Calculated properties

We ran DFT (r2SCAN) on Cs<sub>2</sub>CeBr<sub>6</sub> [P-3m1] and found that its heat of formation is -2.1 eV per atom.

When Mg<sub>4</sub>HfZrFe<sub>2</sub>Rh<sub>8</sub> [I4/mmm] is calculated with PET-OMat-S (machine-learned potential), the heat of formation is -0.5 eV per atom.